When Ba2AgP (R-3m) is calculated with r2SCAN+rVV10, the mean Bader atomic volume of barium is 30.7 Å^3, the mean Bader atomic volume of silver is 46.5 Å^3 and the mean Bader atomic volume of phosphorus is 43.0 Å^3.

We ran r²SCAN on Sr2Pd4Sn3Si (P-4m2) and found that its Im ε_inter at ħω = 0.5 eV is 47, its Im ε_inter at ħω = 0.75 eV is 63, its Im ε_inter at ħω = 1 eV is 34, its Im ε_inter at ħω = 1.25 eV is 27, its Im ε_inter at ħω = 1.5 eV is 18 and its Im ε_inter at ħω = 2 eV is 8.3.

When hafnium trisulfide (P2_1/m) (T/K = 600) is calculated with r2SCAN+rVV10, the 50% thermal conductivity accumulation frequency is 54 cm-1 and the 90% thermal conductivity accumulation frequency is 135 cm-1.

When YGa2Sn (P4/mmm) is calculated with r²SCAN, the average QTAIM charge of Y is 1.52 e, the average QTAIM charge of Ga is -0.49 e and the average QTAIM charge of Sn is -0.54 e.

We ran r2SCAN+rVV10 on amorphous Si60Al40 oxynitride with 5% N (remark: a learned potential made the glass; this method failed its lab check; its conductivities tend to be low) and found that its Allen–Feldman κ at 600 K is 1.21 W/mK.

When C on N's site next to O on N's site in wurtzite GaN (P63mc) is calculated with r²SCAN, the complex binding energy (energy released on pairing) for (C_N–O_N)• formed from C_N× + O_N• is 0.10 eV and the complex binding energy (energy released on pairing) for (C_N–O_N)× formed from C_N′ + O_N• is 0.51 eV.

When ZnIn2SnO6 (R3) (uniaxial [0001] strain of -1.2%) is calculated with r2SCAN0, the calculated band-gap energy is 4.1 eV.

We ran the study of a defect (r2SCAN, against HSE06's band edges, with one trapped carrier's self-interaction removed) on Be substituting for Bi (Be_Bi) in BiGeSbO6 (P312) and found that its defect formation energy at mid-gap under the most favorable growth conditions is 2.13 eV.

We ran HSE06 with spin–orbit coupling on hole transport in BaAlSiH (P3m1) and found that its (S²σ/τ)_max at T = 300 K is 13 ×10¹⁰ W/(m K² s), its (S²σ/τ)_max at T = 600 K is 48 ×10¹⁰ W/(m K² s) and its (S²σ/τ)_max at T = 900 K is 81 ×10¹⁰ W/(m K² s).

When ThS3 (P2_1/m) is calculated with HSE06, the calculated band-gap energy is 2.8 eV.

When BaZnAlF7 (P2_1/c) is calculated with r²SCAN, the main component V_zz of the EFG tensor at Ba is 6.56 ×10²¹ V/m², the η of the EFG at Ba is 0.80, the magnitude of the Ba quadrupole coupling constant is 37.4 MHz, the highest pure quadrupole resonance frequency of barium is 20.6 MHz, the main component V_zz of the EFG tensor at Zn is 2.19 ×10²¹ V/m² and the η of the EFG at Zn is 0.60.

We ran r2SCAN with HSE06 band edges on Cl substituting for O (Cl_O) in Zn3Mo2O9 (P2_1/m) (2e (0.58, 0.25, 0.16)) and found that its zero-phonon transition energy for hole capture by the q = 0 defect is 3.12 eV, its Franck–Condon shift for hole capture at charge 0 is 1.04 eV, its average phonon energy ⟨ħω⟩ for hole trapping at a defect of charge 0 is 68 meV, its lower limit on the Huang–Rhys factor for hole capture by a center of charge 0 is 15.3, its classical activation barrier to radiationless hole capture at a centre of charge 0 is 1.03 eV and its PL band maximum ħω_max for radiative capture of a VBM hole in charge state 0 is 2.07 eV.

When Y5ScAg6 (Cmmm) is calculated with r²SCAN, the ħω_p (intraband, unscreened) is 4.61 eV, the lowest bulk plasmon energy is 11.38 eV, the localised surface plasmon Q factor (−ε_1/ε_2) for 633 nm light is 0.60, the α_s (opaque sample) is 39 %, the luminous transmittance of a 10 nm thick film is 53 % and the width of the hyperbolic region is 0.00 eV.

When YZr2Pt2Rh (I4mm) is calculated with rev-vdW-DF2 (remark: doubtful: it includes the strain energy of another functional's geometry), the heat of formation is -1.0 eV atom⁻¹.

When Sr3CaS4 (P4/mmm) is calculated with r²SCAN, the heat of formation is -2.4 eV atom⁻¹.

When Sr3Ga2Ge3 (Cmcm) is calculated with r²SCAN, the interband ε_2 averaged over 800–2500 nm is 19.

When Hg2Mo2O7 (P-1) (T/K = 600) is calculated with r²SCAN, the phonon thermal conductivity (κ_ph) is 1.4 W/mK, the isotope-pure lattice thermal conductivity (LTC) is 1.4 W/mK, the κ_lat (grain size 100 nm) is 1.3 W/mK, the phononic thermal diffusivity is 0.54 mm²/s, the constant-volume heat capacity is 2.52 MJ/(m³ K) and the heat-capacity-weighted anharmonic phonon linewidth as a percentage of frequency is 7.1.

We ran r²SCAN on Cu2PdGa (P4/mmm) and found that its width of the hyperbolic region is 0.00 eV and its interband ε_2 averaged over 800–2500 nm is 27.

When ErCrO3 (Pnma) (transition: Néel) is calculated with HSE06 fit to orders, the mean-field Néel temperature T_N from HSE06 energy mapping is 91 K, the Curie–Weiss temperature Θ_CW from a spin-model fit to HSE06 energies of magnetic orders is -93 K, the width of the magnon spectrum from mapping HSE06 energies of magnetic orders onto a spin model is 16 meV and the magnon velocity from HSE06 energy mapping is 5.7 km s⁻¹.

When NaCr2ThO8 (I-4m2) is calculated with r2SCAN+U, the separation of the two highest valence bands in the VBM spin channel is 2.04 eV.

When PtCu2Zn8 (Imm2) is calculated with r²SCAN, the heat of formation is -0.2 eV atom⁻¹.

We ran r²SCAN on Ca2Pd6P (C2/m) and found that its g(E_F) is 0.35 per eV per atom.

We ran r²SCAN on La2Mo2Ge2C (C2/m) (remark: metallic, and in good metals electrons carry most of the heat) and found that its bulk-to-shear modulus ratio is 1.90, its longitudinal speed of sound is 5.01 km s⁻¹, its transverse speed of sound is 2.79 km s⁻¹, its Debye sound velocity v_D is 3.10 km s⁻¹, its Debye temperature θ_D is 340 K and its glass limit of κ_lat is 0.80 W/mK.

When InAlN2 (I-42d) is calculated with r²SCAN, the square root of the per-axis mean-square displacement (MSD) of In at 0 K is 0.033 Å, the square root of the per-axis mean-square displacement (MSD) of Al at 0 K is 0.042 Å and the square root of the per-axis mean-square displacement (MSD) of N at 0 K is 0.050 Å.

We ran r2SCAN+rVV10 on KYMgSe3 (Cmcm) and found that its main component V_zz of the EFG tensor at K is 0.064 ×10²¹ V/m², its η of the EFG at K is 0.23, its magnitude of the K quadrupole coupling constant is 0.093 MHz, its highest pure quadrupole resonance frequency of potassium is 0.047 MHz, its main component V_zz of the EFG tensor at Y is 5.01 ×10²¹ V/m² and its η of the EFG at Y is 0.32.

When HfC (Fm-3m) is measured, the shear modulus is 193 GPa (polycrystal, 298 K, C/Hf 0.967, adjusted to zero porosity), the Young's modulus is 410 GPa (reference value at or below room temperature), the Poisson's ratio is 0.18 (cubic), the density is 12.7 g/cm³ (face-centred cubic, theoretical density) and the bulk modulus is 241 GPa (298 K). We ran r²SCAN on rock-salt HfC (Fm-3m) and found that its G-modulus is 195 GPa, its tensile modulus is 463 GPa, its Poisson's coefficient ν is 0.19, its theoretical density is 12.7 g/cc, its bulk modulus of elasticity is 246 GPa and its universal anisotropy is 0.01.

We ran r2SCAN+rVV10 on CsAuTe3 (C2/c) and found that its hole effective mass along [101] is 0.25 mₑ, its effective mass of holes in the b direction is 0.92 mₑ and its m_h* at 8° from [10−1] is 1.7 mₑ.

When CaScMo2O8 (I-4) is calculated with r2SCAN+U shifted to the HSE06 gap, the ordinary refractive index at 589 nm is 2.23 and the refractive index n in the crystallographic c direction at λ = 589 nm is 1.93.

We ran rVV10 on ScZnAlO4 (R3m) and found that its calculated band-gap energy is 3.2 eV.

We ran r²SCAN on CsCuCoF6 (C2/c) and found that its theoretical density is 4.49 g/cc, its ΔE vs. competing phases is -12 meV atom⁻¹ and its energy of cohesion is 3.96 eV atom⁻¹.

When a H interstitial (H_i) in Ag2MgSiS4 (I-4) is calculated with r2SCAN with HSE06 band edges, the transition level (+1/-1) above E_v is 1.80 eV and the transition level (+1/-1) below E_c is 1.13 eV.

When silicon tetrabromide (I-42m) is calculated with evGW@r2SCAN, the calculated smallest direct gap is 8.393 eV.